Calculated properties

Within r²SCAN-L, UB4 (P4/mbm, #127) is found to have a cell volume of 196.0 Å³ and a number of atoms in the cell of 20.
MnTiF6 (Fm-3m, #225) was studied in SOGGA, where its conventional cell volume (Z = 4) equals 493.1 Å³.
Tm3O4F (R-3m, #166) was studied in r2SCAN, where its conventional cell volume (hexagonal axes) equals 1205 Å³, its number of formula units Z equals 12 and its volume per atom equals 12.55 Å³.
Cd8Zn3TcTe12 (P1) was studied in r²SCAN+rVV10, where its unit cell volume (24 atoms) equals 785.3 Å³ and its volume per atom equals 32.72 Å³.
La4Ti5Si4O22 (C2/m, #12) was studied in r²SCAN+U, where its cell volume V equals 855.4 Å³, its number of atoms in the cell equals 70 and its volume per atom equals 12.22 Å³.
NdFeO3 (Pnma) was studied in r²SCAN+rVV10, where its unit cell volume (Z = 4) equals 235.2 Å³.
MgInF3 (Pm-3m, #221) was studied in r2SCAN, where its conventional cell volume (5 atoms) equals 67.55 Å³ and its volume per atom equals 13.51 Å³.
Pb3SnSeTe3 (P4/mmm, #123) was studied in SevenNet-0 (machine-learned potential), where its unit cell volume (Z = 1) equals 268.4 Å³ and its volume per atom equals 33.54 Å³.